Computed values

According to PBE0, Li2BaSe2 (P-3m1) (on the lattice of Li2BaS2) has a calculated E_gap of 4.0 eV. According to evGW@r²SCAN, C20H24N4O10 (No. 2) (at 1.5 GPa) has a calculated E_gap of 5.0 eV. At the LDA level, Heusler MnPd2Ge shows a calculated E_gap of 0.0 eV. At the HSE06 level, Cu2Fe3Ti(PO4)6 (No. 1) shows a calculated E_gap of 0.3 eV. At the r²SCAN+rVV10 level, Sc2Pd5Bi3 (No. 12) shows a calculated E_gap of 0.0 eV. According to HSE06, ZnPtSbO6 (No. 163) has a calculated E_gap of 0.0 eV. According to r²SCAN0, Al3Ga5C6 (No. 6) has a calculated E_gap of 2.4 eV. According to LDA, Co3PdNi2(110) (No. 123) (d_slab = 7.1 Å) has a calculated E_gap of 0.0 eV. According to r²SCAN, AcAg2BSe3S (No. 1) has a calculated E_gap of 0.6 eV. According to r²SCAN, Y3ONS2 (C2/m) has a calculated E_gap of 2.6 eV. According to HSE06, Tl2ZnI4 (P21) has a calculated E_gap of 3.5 eV. According to r²SCAN, Ca2Cu3ZnAs4 (No. 115) has a calculated E_gap of 0.0 eV. According to HSE06, Be2Ge2AsP3 (C2) has a calculated E_gap of 1.5 eV. According to r²SCAN+rVV10, BaMgTe2 (Pnma) has a calculated E_gap of 1.6 eV. According to HISS, La3Y3Bi3Te2Se (No. 8) (at 3 GPa) has a calculated E_gap of 0.0 eV. According to AM05, Heusler TiCu2Al (uniaxially strained by +1.5% along [110]) has a calculated E_gap of 0.0 eV.